DFT results

When ScCoGa2 in Cmcm is calculated with DFT-r2SCAN, the ⟨ε$_2$^inter⟩ (800–2500 nm) is 28.

We ran DFT-r2SCAN on BaCuZnSn$_2$ in #119 and found that its ⟨V$_{Bader}$⟩(Ba) is 27.3 Å3, its ⟨V$_{Bader}$⟩(Cu) is 18.8 Å3, its ⟨V$_{Bader}$⟩(Zn) is 18.7 Å3 and its ⟨V$_{Bader}$⟩(Sn) is 29.5 Å3.